PBE predicts that SrIn2AsP (space group #164) has a volume of the unit cell (10 atoms) of 281.3 Å³. r²SCAN+U predicts that Pt2VO6 (space group #87) has a unit-cell volume (72 atoms) of 938.9 Å³ and a volume per atom of 13.04 Å³. HSE06+D3(BJ) predicts that 1T-NbS2 (space group P-3m1) has a unit-cell volume of 53.12 Å³ and a number of formula units Z of 1. r²SCAN+rVV10 predicts that Li5Ir4F (space group #10) has a volume of the unit cell of 248.6 Å³ and a number of atoms in the cell of 20. r²SCAN gives Y2NiGaSi5 (space group #38) a unit cell volume of 323.5 Å³ and a number of formula units Z of 2. PBE predicts that Ni3Cu (space group #139) has a unit cell volume of 89.00 Å³ and a number of formula units Z of 2. MACE-MPA-0 (machine-learned potential) predicts that TiAlN2 (space group #59) has a conventional cell volume of 72.99 Å³ and a number of atoms in the cell of 8. PET-OMat-S (machine-learned potential) predicts that GdTmIn (space group #194) has a unit cell volume of 170.0 Å³ and a number of atoms in the cell of 6. PBEsol predicts that Cs2LaAgI6 (space group P-3m1) has a unit-cell volume of 427.9 Å³ and a number of atoms in the cell of 10. PBEsol gives Hf2FeIn (space group P4/mmm) (remark: doubtful) a unit cell volume of 72.40 Å³ and a number of formula units Z of 1. vdW-DF-C09 gives SnPb2CGe2 (space group #156) a volume of the conventional unit cell (6 atoms) of 151.6 Å³. PBEsol gives Ga2B4As3Sb3 (space group P3m1) a unit cell volume of 224.6 Å³ and a number of formula units Z of 1. SevenNet-l3i5 (machine-learned potential) gives LaYO3 (space group P3m1) a volume of the unit cell (Z = 1) of 76.53 Å³ and a volume per atom of 15.31 Å³. r²SCAN+rVV10 predicts that monazite-type CaSO4 (space group #14) has a conventional cell volume (Z = 4) of 279.4 Å³. MACE-MPA-0 (machine-learned potential) gives Mn3Fe9NiPt2 (space group Cm) a volume of the unit cell of 368.6 Å³ and a number of formula units Z of 2. r²SCAN+U gives Ac2ZnNiO5 (space group #46) a volume of the conventional unit cell (Z = 4) of 517.3 Å³.